{"compound": "In2S3 (indium sulfide)", "space_group": "Cc, no. 9", "method": "r2SCAN and r2SCAN+rVV10", "highest polar longitudinal frequency [cm-1]": 376}
{"compound": "crystalline Ta3V/a-HfO2, with 4.5 O/nm² at the interface", "method": "DFT (r2SCAN)", "remark": "a learned potential made the glass; this method failed its lab check", "effective work function [eV]": 3.939}
{"compound": "Ag2InF6", "space_group": "P21/c, no. 14", "method": "DFT (r2SCAN)", "formation energy [eV per atom]": -1.90}
{"compound": "Fe4GaAl5", "space_group": "Pmmm, no. 47", "method": "DFT (r2SCAN)", "bulk modulus [GPa]": 113}
{"compound": "C16H12FNO3", "space_group": "P-1, no. 2", "method": "r2SCAN+rVV10", "mean electron effective mass [electron masses]": 6.80}
{"compound": "MnNiCuIn", "space_group": "F-43m, no. 216", "method": "DFT (r2SCAN)", "elastic constant (C11) [GPa]": 149, "elastic constant (C12) [GPa]": 117, "elastic constant (C44) [GPa]": 83.5}
{"compound": "InSbSe", "space_group": "Cm, no. 8", "method": "r2SCAN+rVV10", "mean phonon frequency (In) [cm-1]": 119, "mean phonon frequency (Sb) [cm-1]": 108, "mean phonon frequency (Se) [cm-1]": 141}
{"compound": "Li2TaNbO4", "space_group": "P-6m2, no. 187", "method": "r2SCAN shifted to the HSE06 gap", "calculated onset above band gap [eV]": 0.01, "onset of direct absorption at 10 per μm [eV]": 2.81, "direct absorption at 589 nm [per μm]": 0.00, "efficiency of an ideal solar cell 0.5 μm thick by direct absorption [%]": 16.3}
{"compound": "Ba2CmSbO6", "space_group": "R-3, no. 148", "method": "DFT (r2SCAN)", "mean electron effective mass [electron masses]": 0.44}
{"compound": "As2Te2O9", "space_group": "Cc, no. 9", "method": "DFT (r2SCAN)", "remark": "signs depend on the cell's orientation", "Pockels coefficient (r33) [pm/V]": 4.84, "Pockels coefficient (r31) [pm/V]": -2.03, "Pockels coefficient (r62) [pm/V]": -1.16, "Pockels coefficient (r23) [pm/V]": -0.87, "Pockels coefficient (r53) [pm/V]": -0.85, "Pockels coefficient (r21) [pm/V]": -0.74}
{"compound": "SrGa2S4 (strontium thiogallate)", "space_group": "Fddd, no. 70", "method": "DFT (r2SCAN)", "net magnetic moment [μB per atom]": 0.00}
{"compound": "Na2Pd2USe4", "space_group": "C2/m", "method": "DFT (r2SCAN)", "electrons per atom (filled shells, Pd 4d)": 9.2, "band centre from the Fermi level (filled shells, Pd 4d) [eV]": -2.52, "electrons per atom (filled shells, U 6d)": 2.7, "electrons per atom (filled shells, U 5f)": 2.9, "band centre from the Fermi level (filled shells, U 5f) [eV]": -1.12, "electrons per atom (filled shells, Se 4p)": 4.5}